{"compound": "CsSe3", "space_group": "P-1", "method": "HSE06", "calculated smallest valence-to-conduction band gap at the same k-point [eV]": 1.607}
{"compound": "Pt3Pd3Ru2", "space_group": "C222, No. 21", "method": "PBEsol", "bulk modulus [GPa]": 274}
{"compound": "alpha-vanadyl sulfate", "system": "calculated at 300 K", "method": "r²SCAN+U+rVV10", "median free path of the heat carriers [nm]": 35, "median velocity of the phonons responsible for heat conduction [km/s]": 3.4, "median lifetime of heat-carrying phonons [ps]": 8.6}
{"compound": "BiLaTl2Se4", "space_group": "P2/m, No. 10", "method": "r2SCAN", "electronic band gap at the r2SCAN level without SOC [eV]": 0.81}
{"compound": "C8H13NO3S", "space_group": "P21", "method": "r²SCAN+rVV10", "effective electron mass at 6° to the [101] direction [m_e]": 1.9, "effective electron mass at 13° to the [10−1] direction [m_e]": 3.0}
{"compound": "amorphous ZTO (Zn:Sn = 59:41)", "method": "r2SCAN", "remark": "a learned potential made the glass", "static dielectric constant ε0": 14.648}
{"compound": "Al2Ba3Ge2", "space_group": "Immm, No. 71", "method": "r2SCAN", "TCR at 300 K [% per K]": 0.35, "resistivity ρ at T = 77 K [μΩ·cm]": 18, "ρ_wire (8 nm, 300 K, best of three axes) [μΩ·cm]": 62, "current-weighted electron mean free path at 300 K [nm]": 4.8, "Drude momentum relaxation time at 300 K [fs]": 11, "κel at 300 K from the Wiedemann–Franz relation [W m⁻¹ K⁻¹]": 7.3}
{"compound": "AgRuCoScSr", "space_group": "P3m1, No. 156", "method": "r2SCAN", "V/N [Å³ per atom]": 22.0}
{"compound": "orthorhombic Ag3PSe4 (010)/tetragonal LaOF (101) stack", "method": "r²SCAN+rVV10", "separation work [J/m^2]": 0.57, "shortest nearest-neighbor distance across the interface [Å]": 2.30, "interfacial dipole shift [eV]": 0.96}
{"compound": "TlGdS2", "space_group": "P63/mmc", "method": "r²SCAN+rVV10", "formation enthalpy [eV atom⁻¹]": -1.69}
{"compound": "Bi4RuI2", "space_group": "I4/m, No. 87", "method": "r²SCAN + spin-orbit coupling", "remark": "The undoped crystal's own electrons and holes change the coefficient by 10 μV/K or more up to 10¹⁹ per cm³ at 600 K and up to 10²⁰ at 900 K, and the second set's often at heavier doping and lower temperature too. Those values, of which some even have their sign reversed, hang on the gap, and on giving electrons and holes the same relaxation time. r2SCAN usually makes a gap too narrow. HSE06 gives these bands a gap of 0.83 eV", "thermoelectric power of the undoped crystal at 600 K [μV/K]": -396, "thermoelectric power of the undoped crystal at 900 K [μV/K]": -305}
{"compound": "Tl3AsPo3", "space_group": "R3m, No. 160", "method": "r²SCAN+rVV10", "interband part of Im ε(ω) at a photon energy of 3 eV": 16, "interband part of Im ε(ω) at a photon energy of 5 eV": 8.1}
{"compound": "Pd4La2SrAs4", "space_group": "Pmmm, No. 47", "method": "r2SCAN", "Sr 4d PDOS at EF (states/eV/Sr atom)": 0.26, "La 5d PDOS at EF (states/eV/La atom)": 0.48, "La 4f PDOS at EF (states/eV/La atom)": 0.053, "Pd 4d PDOS at EF (states/eV/Pd atom)": 0.11, "As 4s PDOS at EF (states/eV/As atom)": 0.014, "As 4p PDOS at EF (states/eV/As atom)": 0.14}
{"compound": "Tl3Sr", "space_group": "Pm-3m, No. 221", "method": "r2SCAN", "interband part of Im ε(ω) at a photon energy of 3 eV": 3.3, "interband part of Im ε(ω) at a photon energy of 5 eV": 4.9}
{"compound": "CrCdF6", "space_group": "R-3, No. 148", "method": "r²SCAN+U shifted to the HSE06 gap", "long-wavelength index of refraction": 1.62, "high-frequency relative permittivity": 2.62, "RI at 589 nm": 1.64, "long-wavelength birefringence": 0.010, "double refraction for 589 nm light": 0.012, "Abbe number Vd": 30}
{"compound": "La4GaSbN", "space_group": "Cmcm", "method": "r²SCAN+rVV10", "calculated Eg (with SOC) [eV]": 0.00}
{"compound": "CrRb2Cl5", "space_group": "P4/mmm, No. 123", "method": "r²SCAN+U+rVV10 shifted to the HSE06 gap", "long-wavelength index of refraction": 1.72, "high-frequency relative permittivity": 2.96, "RI at 589 nm": 1.76, "long-wavelength birefringence": 0.007, "double refraction for 589 nm light": 0.002, "Abbe number Vd": 21}
{"compound": "amorphous ZnSnO3", "system": "La(Sn), averaged over sites", "method": "HSE06", "remark": "this method failed its lab check; a learned potential made the glass", "ε(0/−1) − Ev [eV]": 0.89, "Ec − ε(0/−1) [eV]": 1.61}
{"compound": "Sr2Ca2Mg2P2BiSb", "space_group": "Cm, No. 8", "method": "BLYP", "hole eff. mass (directional harmonic avg.) [m_e]": 0.380}
{"compound": "trirutile zinc antimonate", "system": "Li(Zn), at the chemical potential limit most favorable to the defect", "method": "r²SCAN with HSE06 band edges", "remark": "further charges may be stable", "E_f(q = 0, EF = E_VBM) [eV]": 2.18, "E_f(q = -1, EF = E_VBM) [eV]": 2.75}
{"compound": "BiMo2O10", "space_group": "P21/m, No. 11", "method": "r²SCAN+rVV10", "first-order pressure coefficient of the electronic gap [meV/GPa]": -5.9, "calculated band-gap deformation potential dE_g/d ln V [eV]": 0.23, "logarithmic derivative of the magnetic moment with respect to volume": -0.01, "hydrostatic bulk modulus [GPa]": 38.6}
{"compound": "PtK2Se2", "space_group": "Immm, No. 71", "method": "r²SCAN+rVV10", "first-order pressure coefficient of the electronic gap [meV/GPa]": 20.0, "calculated band-gap deformation potential dE_g/d ln V [eV]": -0.68, "calculated hydrostatic deformation potential of the lowest direct gap (dE/d ln V) [eV]": -1.21, "hydrostatic bulk modulus [GPa]": 34.0}
{"compound": "CdBeGe2P4", "space_group": "I-4, No. 82", "system": "V(Cd)", "method": "r²SCAN with HSE06 band edges", "remark": "further charges may be stable", "no. of unpaired e⁻ (charge +1)": 1, "no. of unpaired e⁻ (charge 0)": 0.00, "no. of unpaired e⁻ (charge -2)": 0.00}
{"compound": "TaSeS", "space_group": "P3m1, No. 156", "method": "r²SCAN+rVV10", "Drude plasma frequency [eV]": 4.54, "rms Fermi velocity ⟨v_F²⟩^(1/2) [×10⁵ m/s]": 5.58, "electrical resistivity times electron MFP [×10⁻¹⁶ Ω m²]": 14.1, "minimum unscreened plasma frequency [eV]": 1.95, "highest plasma frequency ωp in any direction [eV]": 5.39, "product of resistivity and electron mean free path along the most favourable axis [×10⁻¹⁶ Ω m²]": 10.1}